Calculated properties

Cu2Al5 (I4/mmm) (-0.75% biaxial strain in the (100) plane) was studied in SevenNet-0 (machine-learned potential), where its energy relative to the unstrained cell equals 0.372 meV/atom and its mean in-plane stress, positive in tension equals -0.544 GPa.
Within mBEEF, WV₄C₄N (R3̄m) is found to have a formation energy of -0.43 eV per atom.
Within DFT (r2SCAN), Zn₂Ir₄Ba₃ (C2/m) is found to have a states at the Fermi level of 0.60 per eV per atom.
Within r2SCAN+rVV10, AuCl (I4₁/amd) is found to have a nearest neighbours (Au–Cl) of 2.31 Å.